## ScCeSi [I4/mmm]
DFT (PBEsol) results
unit cell volume: 271.1 Å³
number of atoms in the cell: 12

## TiMnKSe3 [P-1]
r2SCAN meta-GGA results
unit cell volume (24 atoms): 589.7 Å³

## AuLi5O4 [C2/m]
r2SCAN meta-GGA results
unit cell volume (20 atoms): 202.6 Å³

## AlLaH6 [R-3m]
r2SCAN+rVV10 results
unit cell volume (hexagonal axes, 24 atoms): 229.7 Å³

## Ta3NbRu3Co [Amm2]
r2SCAN meta-GGA results
unit cell volume (16 atoms): 246.5 Å³
volume per atom: 15.41 Å³

## HfAu4S4 [I-42m]
PET-OMAD-S (machine-learned potential) results
unit cell volume (18 atoms): 389.5 Å³
volume per atom: 21.64 Å³

## AlZnAuSc [F-43m]
rSCAN results
unit cell volume (Z = 4): 270.3 Å³
volume per atom: 16.89 Å³

## NbW [P21/m]
optB86b-vdW results
unit cell volume: 66.71 Å³
number of formula units Z: 2

## InAl4P4Sb [I-4]
GFN1-xTB (tight binding) results
unit cell volume: 453.7 Å³
number of atoms in the cell: 20

## Ni2SrSi2 [I4/mmm]
r2SCAN meta-GGA results
unit cell volume (Z = 2): 167.4 Å³

## SnNi5 [Cmmm]
HSE06 hybrid DFT results
unit cell volume (12 atoms): 141.6 Å³

## BiSeI [Pnma]
r2SCAN meta-GGA results
unit cell volume (12 atoms): 420.8 Å³

## ZnHg3SnTe5 [R3m]
r2SCAN meta-GGA results
unit cell volume (hexagonal axes, 30 atoms): 1078 Å³
volume per atom: 35.95 Å³

## MgCaTe2Se8 [I-4]
DFT (PBEsol) results
unit cell volume (Z = 2): 613.9 Å³

## cubic Y2O3
vdW-DF2 results
unit cell volume: 1265 Å³
number of atoms in the cell: 80

## TiHfMgSrO6 [Pmm2]
SevenNet-0+D3(BJ) (machine-learned potential) results
unit cell volume: 132.1 Å³
number of formula units Z: 1

## Sc3AlN4 [C2/m]
SOGGA results
unit cell volume: 167.6 Å³
number of formula units Z: 2
volume per atom: 10.47 Å³

## SnO2 [P3121]
DFT (PBE) results
unit cell volume: 166.1 Å³
number of atoms in the cell: 9
volume per atom: 18.46 Å³

## MgYNi2Ga2 [P-3m1]
DFT (PBEsol) results
unit cell volume: 97.44 Å³
number of formula units Z: 1

## SiC [P63/mmc]
r2SCAN+rVV10 results
unit cell volume (4 atoms): 59.14 Å³
volume per atom: 14.78 Å³

## Tl3K [P63/mmc]
r2SCAN meta-GGA results
unit cell volume (Z = 2): 275.4 Å³
volume per atom: 34.43 Å³

## EuH2B2O5 [P31m]
r2SCAN meta-GGA results
unit cell volume (10 atoms): 81.90 Å³

## PbLi3 [Fm-3m]
r2SCAN meta-GGA results
unit cell volume: 299.5 Å³
number of formula units Z: 4

## CsTaSe3 [P63/mmc]
DFT (PBE) results
unit cell volume: 322.6 Å³
number of atoms in the cell: 10

## Ge7Sb2Se10 [R-3m]
r2SCAN+rVV10 results
unit cell volume (hexagonal axes): 1390 Å³
number of atoms in the cell: 57

## W2Sc [P63/mmc]
r2SCAN meta-GGA results
unit cell volume: 220.8 Å³
number of atoms in the cell: 12

## Al3InO6 [Cm]
DFT (PBEsol) results
unit cell volume: 200.3 Å³
number of formula units Z: 2

## HgPbO2 [R-3m]
vdW-DF-C09 results
unit cell volume (hexagonal axes, 12 atoms): 240.9 Å³

## AlB2-type NbB2 [P6/mmm]
SCAN results
unit cell volume: 27.56 Å³
number of formula units Z: 1
volume per atom: 9.185 Å³

## PtHfSe3Te [P1]
rVV10 results
remark: doubtful: it relaxed to a cell whose proportions differ from the given one's by over 8%
unit cell volume (6 atoms): 155.7 Å³
volume per atom: 25.95 Å³

## GeGaSbS4 [I-4m2]
MACE-MPA-0 (machine-learned potential) results
unit cell volume (14 atoms): 306.3 Å³

## SrCaPtCuAl4 [P1]
r2SCAN meta-GGA results
unit cell volume (24 atoms): 500.6 Å³